Calculated properties

Within r²SCAN, AuF₄ (Fdd2, #43) (300 K) is found to have a frequency below which phonons contribute 50% of κ_L in 100 nm grains of 33 cm-1 and a frequency below which phonons contribute 90% of κ_L in 100 nm grains of 121 cm-1.
Within r²SCAN, PaLi₂NaS₄ (P2/m, #10) is found to have a r2SCAN band gap without spin-orbit coupling of 1.70 eV.
RhV₁₂Si₃ (Pmmm, #47) was studied in r²SCAN, where its unscreened free-carrier plasma energy ħω_p equals 2.35 eV, its lowest principal unscreened plasma frequency equals 2.28 eV, its energy of the lowest-lying plasmon equals 19.50 eV, its −ε_1/ε_2 at 633 nm equals 0.18, its solar energy absorption of an opaque layer equals 34 % and its visible light transmittance of a 10 nm film equals 15 %.
Within r²SCAN, L10 PtCo (P4/mmm, #123) is found to have an interband part of Im ε(ω) at a photon energy of 3 eV of 14 and an interband part of Im ε(ω) at a photon energy of 5 eV of 6.3.
CaIn2Sn2 (Cmcm) was studied in r²SCAN, where its CIELAB lightness L* equals 91, its CIELAB a* equals 1, its CIE 1976 b* coordinate equals 0.00 and its chroma in the CIE L*a*b* colour space equals 1.
Within HSE, v_P in CdSiAsP (I2₁2₁2₁, #24) (remark: further charges may be stable) is found to have a (3+/+) level relative to the valence band maximum of 0.21 eV, a (3+/+) level's depth below the conduction band minimum of 1.63 eV, a (+/0) level relative to the valence band maximum of 0.67 eV, a (+/0) level's depth below the conduction band minimum of 1.18 eV, a (0/-) level relative to the valence band maximum of 0.79 eV and a (0/-) level's depth below the conduction band minimum of 1.06 eV.
The (221) surface of L12 Co₃Ti was studied in r²SCAN, where its electron work function equals 4.45 eV.
ScMg3Ag2 (Pmc21) was studied in r²SCAN, where its elastic modulus c44 equals 15.7 GPa, its elastic modulus c55 equals 32.3 GPa and its elastic modulus c66 equals 34.1 GPa.
Within r²SCAN, TlPbO₅As (C2/c, #15) is found to have an a-axis hole mass m_h,a of 2.1 m0, a hole mass along the b-axis of 3.5 m0 and a m_h* (⊥ ab plane) of 6.2 m0.
Within HSE, Sr₃LiSbO₆ (R3̄c, #167) is found to have an ε_∞ of 3.30, a refractive index (RI) of 1.82, a birefringence of 0.021, a reflectance R (hν < E_g) of 0.084 and an α_el of 16.0 Å³ per formula unit.
cinnabar-type HgSe (P3221) was studied in HSE06+D3(BJ), where its wavenumber of the lowest-lying optical phonon at the Brillouin zone centre (negative if imaginary) equals 28.55 cm-1.
Al₂Sc (P6/mmm, #191) was studied in revTPSS, where its E_f equals -0.46 eV per atom. As measured, Al2Sc (Fd-3m) has a formation enthalpy of -141.6 kJ/mol, or -0.4892 eV/atom (reaction calorimetry).